Computed values

RhIrAl2 in Fm-3m, no. 225; BEEF-vdW; lowest ω_opt(Γ) (< 0 if imaginary) 174.0 cm^-1
C5H12BrNO in P21/m, no. 11; r²SCAN+rVV10; density-of-states mass of conduction electrons 1.9 m_0; Nc at 300 K 6.5e+19 cm⁻³; splitting between the lowest and second-lowest conduction bands 0.14 eV; effective mass of a hole (m*h) 6.1 m_0; mh* (DOS) 17 m_0; NV (300 K) 1.7e+21 cm⁻³
RbLa2NbO6 in C2/m, no. 12; r²SCAN shifted to the HSE06 gap; index of refraction at 589 nm almost perpendicular to the ab-plane 1.99; refractive index for 589 nm light polarised at an angle of 7° to the a-axis 2.01; refractive index at 589 nm for light polarized along b 2.01
Ag2HfSO6 in Fm-3m, no. 225, under 7.5 GPa; HLE17; hole effective mass (harmonic mean over directions) 2.256 m_0
Zr3NiGa3 in C2/m, no. 12; r²SCAN; occupation n_4d per Zr atom 3.0; centroid of the occupied Zr 4d PDOS (EF = 0) -1.72 eV; occupation n_3d per Ni atom 8.8; centroid of the occupied Ni 3d PDOS (EF = 0) -2.09 eV; occupation n_4s per Ga atom 1.1; centroid of the occupied Ga 4s PDOS (EF = 0) -6.70 eV
tetragonal pentamolybdenum trisilicide; BLYP; a-axis lattice constant 9.803 Å; lattice constant c 4.999 Å; vs lab value: a = 9.59, c = 4.87 Å (D8m)
La2NiOsO6 in R-3, no. 148; r²SCAN+U; size of the spin moment per nickel atom with spin-orbit interaction included 1.66 Bohr magnetons; size of the spin moment per osmium atom with spin-orbit interaction included 0.91 Bohr magnetons; net spin magnetisation including spin-orbit coupling 0.06 μB per formula unit
Fe3Co5 in Cmmm, no. 65; r²SCAN; distance between the nearest iron and cobalt atoms 2.44 Å; nearest-neighbour Co–Co distance 2.45 Å
Sr2Ca2SbAsO in I4mm; r²SCAN+rVV10; linear pressure coefficient of Eg -36.4 meV/GPa; calculated hydrostatic deformation potential of the gap (dE_g/dlnV) 1.94 eV; calculated direct-gap volume deformation potential aV 2.06 eV; modulus of hydrostatic compression 53.3 GPa
La4YN4 in C2/m, no. 12; r²SCAN; Vzz at the Y nucleus 1.68 ×10²¹ V/m²; quadrupole asymmetry parameter for yttrium 0.56
NbNiIrAl in I-4m2, no. 119; r²SCAN + SOC; spin part of the magnetisation 0.21 T
CsPN2 in Fd-3m; PBEsol; lowest ω_opt(Γ) (< 0 if imaginary) 141.3 cm^-1
LaRhIr2Ga4 in R-3m; r²SCAN; density of states at the Fermi energy including spin-orbit interaction 0.37 per eV per atom
zinc blende gallium arsenide, In_Ga-Cu_Ga associate; HSE06; (0/1-) CTL above the VBM 0.16 eV; (0/1-) CTL below the CBM 1.19 eV; (1-/2-) CTL above the VBM 0.54 eV; (1-/2-) CTL below the CBM 0.81 eV
RuP3O9 in P21/c, no. 14; r²SCAN; C44 33.6 GPa; C55 31.9 GPa; C66 24.7 GPa; C15 -3.1 GPa; C25 -2.1 GPa; C35 -21.3 GPa
Ba6Rh2Te in P-31m, no. 162; r²SCAN; volume dependence of the magnetic moment, ∂ln m/∂ln V -0.83; modulus of hydrostatic compression 19.5 GPa
zinc blende SiGe, P_Ge-Ga_Si associate, ordered alloy phase; HSE06; total magnetic moment in charge state 0 0 Bohr magnetons
Ti6RuCu5 in Cm, no. 8, neutral H_i defect, 36-atom supercell; r²SCAN; N(E) within ~0.4 eV of EF 0.708 states/eV per atom
Pd3B on AlGaN2(000-1); r²SCAN with HSE06 band edges (remark: this method failed its lab check); barrier height ΦBn 1.88 eV; barrier height ΦBp 2.30 eV
Mg2ZnTe3 in Cc, no. 9, 300 K; r²SCAN+rVV10; size of cubic forces relative to harmonic forces in per cent for classical thermal motion 22; % of heat-carrying phonon scattering from 4ph processes 18
K3LiP2O7 in C2221, (110) surface, ending in O over Li and O; r²SCAN; filled surface-state position with respect to the VB maximum 0.75 eV; lowest empty surface level below the bottom of the conduction band 0.74 eV; azimuthally averaged tensile surface stress -0.2 N/m
TiNbNi2Zn2 in P-3m1, no. 164, (0001) in-plane biaxial strain of +0.75%; PBEsol; mean atomic volume 13.3 Å³ per atom
c-boron nitride, H_i-Va_N associate; HSE06 (remark: v_N–H_i can rearrange into a lower defect); total magnetic moment in charge state +1 1 Bohr magnetons; total magnetic moment in charge state 0 0 Bohr magnetons
Mg10Mn2V3O15 in Cm, no. 8; r²SCAN+U; mean atomic volume 9.7 Å³ per atom